Computed values

Task: estimate the a photovoltaic cell's simulation (drift-diffusion, with HSE06's gap and AMSET on r2SCAN's bands) result for ordered Cd0.2Zn0.8Te in I-4m2 (light: lamp, lifetime: 1, gap: HSE06, bands: semilocal).
Answer: η_cell under lamp irradiation 31.0 %, open-circuit voltage (VOC) under the lamp 0.88 V, Jsc/Pin under the lamp 448 mA/W and FF under lamp light 79 %